La2MgZn3Ge4 (P-4m2); DFT (r2SCAN); conventional cell volume: 205.6 Å³; number of formula units Z: 1; volume per atom: 20.56 Å³